Computed values

According to a calculation of effective masses (r²SCAN on HSE06's structure, without spin-orbit coupling), B3 MgSe has a VB1–VB2 splitting at the VBM of 0.00 eV.